Simulation summary

| crystal | symmetry | case | theory | remark | calculated band gap [eV] | observed |
|---|---|---|---|---|---|---|
| Cu<sub>2</sub>BiPrO<sub>2</sub>S<sub>2</sub> | P4mm, tetragonal | - | HSE06 | 4f levels left out | 1.55 | - |
| Mo<sub>4</sub>Nb<sub>5</sub> | P-3m1, trigonal | - | LDA | - | 0.00 | - |
| (11-20)-oriented beta-strontium cyanamide surface | R-3m, rhombohedral | 3.9 Å slab | SG4 | - | 3.16 | - |
| Sr3Nb2O8 | R-3m | - | GW (G0W0@r²SCAN) | - | 6.47 | - |
| Sr3Y4S8 | C2/m | - | HSE06 | - | 0.00 | - |
| RaBi2Nb2O9 | Fmm2 | - | r2SCAN | - | 2.78 | - |
| PdNi2Ge2 | Pm | (010) surface, 5.5 Å film | HSE06 | - | 0.00 | - |
| C₁₈H₁₈AuN₆NaO₂S₆ | P1̄ | - | r²SCAN+rVV10 | - | 1.54 | - |
| AlFeSrO<sub>4</sub> | I-4, tetragonal | - | HSE06 | - | 4.34 | - |
| Ru<sub>5</sub>FeSc<sub>2</sub>B<sub>2</sub> | P4/mbm, tetragonal | - | HSE06 | - | 0.00 | - |
| Hf<sub>3</sub>Si<sub>3</sub>N<sub>8</sub> | C2, monoclinic | - | HSE06 | - | 2.94 | - |
| K<sub>2</sub>SbO<sub>6</sub>P | Pnma, orthorhombic | - | r2SCAN | - | 3.52 | - |
| La3NbSb5 | P63/mcm | - | r²SCAN+rVV10 | - | 0.00 | - |
| CuBaN | P4<sub>2</sub>/mmc, tetragonal | - | r2SCAN | - | 0.00 | - |
| AgPdYMg | F-43m, cubic | - | HSE06 | - | 0.00 | - |
| Sc<sub>2</sub>Mn<sub>6</sub>S<sub>9</sub> | P-31m, trigonal | - | HSE06 | - | 2.33 | - |
| ZnSnF4 | C2/c | - | r2SCAN | - | 3.37 | - |
| CdPt<sub>2</sub>B | P-3m1, trigonal | - | HSE06 | - | 0.00 | - |
| MnCl3F4 | P-1 | - | HSE06 | - | 0.00 | - |
| AlHgSBr | Cm, monoclinic | - | HSE06 | - | 2.27 | - |
| Na6Sr18FeRu5O36 | P-3 | - | HSE06 | - | 2.70 | - |
| SnPb<sub>2</sub>Cl<sub>8</sub> | C2/m, monoclinic | - | HSE06 | - | 3.45 | - |
| YAgS2 | P2/m | - | HSE06 | - | 2.99 | - |
| (110)-oriented Rh<sub>3</sub>MnTi<sub>4</sub> surface | P4/mmm, tetragonal | 8.4 Å slab | PBEsol | - | 0.00 | - |
| BiTl<sub>3</sub>O<sub>3</sub> | P2<sub>1</sub>/m, monoclinic | - | HSE06 | - | 1.58 | - |
| Pd6SnSb | P4/mmm | - | r2SCAN | - | 0.00 | - |
| SnHoRbTe<sub>3</sub> | P2<sub>1</sub>/m, monoclinic | - | HSE06 | 4f levels left out | 1.33 | - |
| montebrasite (LiAlPO<sub>5</sub>H) | - | - | HSEsol | - | 7.97 | - |
| Ru<sub>10</sub>V<sub>3</sub>Sc<sub>3</sub>B<sub>4</sub> | Amm2, orthorhombic | - | r2SCAN | - | 0.00 | - |
| BaCa2Bi2 | P-3m1 | - | GW (G0W0@r²SCAN) | - | 2.01 | - |
| MnSe (manganese selenide) | R-3m, rhombohedral | - | HSE06 | - | 2.14 | MnSe (NaCl type, Fm-3m): band gap = 2.5 eV |
| FeGa<sub>3</sub> (iron trigallide) | P4<sub>2</sub>/mnm, tetragonal | at the r²SCAN equilibrium geometry | B3LYP | - | 1.43 | - |